Computed values

γ-tin difluoride, electrons; HSE06+SOC; thermopower S with 1e+18 carriers/cm³ at 900 K: -707 μV/K; thermopower S with 1e+19 carriers/cm³ at 900 K: -509 μV/K; thermopower S with 1e+20 carriers/cm³ at 900 K: -315 μV/K; thermopower S with 1e+21 carriers/cm³ at 900 K: -148 μV/K
SrNb6O16 (space group Amm2), electrons; HSE06+SOC; thermopower S with 1e+18 carriers/cm³ at 900 K: -692 μV/K; thermopower S with 1e+19 carriers/cm³ at 900 K: -494 μV/K; thermopower S with 1e+20 carriers/cm³ at 900 K: -297 μV/K; thermopower S with 1e+21 carriers/cm³ at 900 K: -114 μV/K